| Formula | Symmetry | Theory | Result |
|---|---|---|---|
| V2MoCr | F-43m | GGA-PBEsol | unit-cell volume 208.0 Å³; number of formula units Z 4; volume per atom 13.00 Å³ |
| rock-salt GeC | Fm-3m | GFN1-xTB (tight binding) | conventional cell volume (8 atoms) 84.88 Å³ |
| TiTe5 | Cmmm | MACE-MPA-0 (machine-learned potential) | unit-cell volume 358.2 Å³; number of formula units Z 2 |
| CdAs2 (cadmium diarsenide) | P-3m1 | GGA-PBEsol | unit cell volume (3 atoms) 63.79 Å³ |
| ScInYN3 | P3m1 | SevenNet-0 (machine-learned potential) | conventional cell volume 78.25 Å³; number of atoms in the cell 6 |
| BaPbTi2O6 | Amm2 | SCAN | unit cell volume (20 atoms) 254.5 Å³; volume per atom 12.72 Å³ |
| CaAgTlIn | Pnma | r²SCAN | conventional cell volume 397.1 Å³; number of atoms in the cell 16 |
| Ba2ZrTiO6 | P4/mmm | PET-OMat-S (machine-learned potential) | unit cell volume 141.4 Å³; number of formula units Z 1 |